First-principles data

At the r2SCAN level, NiIr4In5 (P4/mmm) shows a resistivity times mean free path along worst axis of 15.1 ×10⁻¹⁶ Ω m². At the r2SCAN level, VPd4Pt3 (Immm) shows a resistivity times mean free path along worst axis of 18.9 ×10⁻¹⁶ Ω m². At the r2SCAN level, Fe13Ni3 (Amm2) shows a resistivity times mean free path along worst axis of 11.4 ×10⁻¹⁶ Ω m² and a spin polarisation of current of 88 %. At the r2SCAN level, Mg2AgAu4Al (R-3m) shows a resistivity times mean free path along worst axis of 12.7 ×10⁻¹⁶ Ω m². According to r2SCAN, Sc6Co5Ni (Cmmm) has a resistivity times mean free path along worst axis of 16.0 ×10⁻¹⁶ Ω m² and a spin polarisation of current of 60 %. According to r2SCAN, TaCu2Au3 (P4/mmm) has a resistivity times mean free path along worst axis of 12.9 ×10⁻¹⁶ Ω m². At the r2SCAN level, Ca2YAgAu2In3 (Amm2) shows a resistivity times mean free path along worst axis of 26.8 ×10⁻¹⁶ Ω m². At the r2SCAN level, TiV2Ga3 (Cmmm) shows a resistivity times mean free path along worst axis of 29.6 ×10⁻¹⁶ Ω m². According to r2SCAN, Fe2CoRhP2 (Pmc21) has a resistivity times mean free path along worst axis of 43.8 ×10⁻¹⁶ Ω m² and a spin polarisation of current of 21 %. At the r2SCAN level, Hf5Sn3Se (P63/mcm) shows a resistivity times mean free path along worst axis of 45.4 ×10⁻¹⁶ Ω m². According to r2SCAN, Ca2NiCu (P21/m) has a resistivity times mean free path along worst axis of 41.9 ×10⁻¹⁶ Ω m². At the r2SCAN level, MnNiP4 (P2/m) shows a resistivity times mean free path along worst axis of 208 ×10⁻¹⁶ Ω m². According to r2SCAN, Sc3Pt2Si4 (C2/m) has a resistivity times mean free path along worst axis of 35.7 ×10⁻¹⁶ Ω m². At the r2SCAN level, Zr3N (R-3c) shows a resistivity times mean free path along worst axis of 19.2 ×10⁻¹⁶ Ω m². At the r2SCAN level, PrRh2Sn4 (Pnma) shows a resistivity times mean free path along worst axis of 83.5 ×10⁻¹⁶ Ω m². At the r2SCAN level, Sc3Cu4Sn4 (Immm) shows a resistivity times mean free path along worst axis of 55.1 ×10⁻¹⁶ Ω m². According to r2SCAN, V4SnC2Sb (P-6m2) has a resistivity times mean free path along worst axis of 32.7 ×10⁻¹⁶ Ω m² and a spin polarisation of current of -5 %. According to r2SCAN, MgIrAl5 (P4/mmm) has a resistivity times mean free path along worst axis of 17.8 ×10⁻¹⁶ Ω m². According to r²SCAN+rVV10, SrIn8Bi6 (R-3) has a resistivity times mean free path along worst axis of 40.5 ×10⁻¹⁶ Ω m². According to r2SCAN, Mg4Pt2Au3 (C2/m) has a resistivity times mean free path along worst axis of 14.7 ×10⁻¹⁶ Ω m². At the r2SCAN level, BaIn4Sn3 (P4/mmm) shows a resistivity times mean free path along worst axis of 101 ×10⁻¹⁶ Ω m². According to r2SCAN, Ca2AgSi (P21/m) has a resistivity times mean free path along worst axis of 47.5 ×10⁻¹⁶ Ω m². At the r2SCAN level, Pt2Cu5Au2 (C2/m) shows a resistivity times mean free path along worst axis of 13.9 ×10⁻¹⁶ Ω m². At the r2SCAN level, Mg2Rh4Zn3 (C2/m) shows a resistivity times mean free path along worst axis of 16.5 ×10⁻¹⁶ Ω m². According to r2SCAN, La3MgCu3 (Cmcm) has a resistivity times mean free path along worst axis of 27.3 ×10⁻¹⁶ Ω m². According to r2SCAN, TaCo3Ga2 (P-3m1) has a resistivity times mean free path along worst axis of 40.9 ×10⁻¹⁶ Ω m² and a spin polarisation of current of 88 %. At the r2SCAN level, MoPd12Zn3 (P4/mmm) shows a resistivity times mean free path along worst axis of 33.9 ×10⁻¹⁶ Ω m². According to r2SCAN, LiDyGe (P-62m) has a resistivity times mean free path along worst axis of 523 ×10⁻¹⁶ Ω m². According to r2SCAN, La4Pd (I4/m) has a resistivity times mean free path along worst axis of 20.2 ×10⁻¹⁶ Ω m². At the r2SCAN level, NiBi2 (C2/m) shows a resistivity times mean free path along worst axis of 25.6 ×10⁻¹⁶ Ω m². According to r2SCAN, Ti5Si2As2 (Cmce) has a resistivity times mean free path along worst axis of 53.0 ×10⁻¹⁶ Ω m². According to r2SCAN, tetragonal NiZn has a resistivity times mean free path along worst axis of 13.6 ×10⁻¹⁶ Ω m².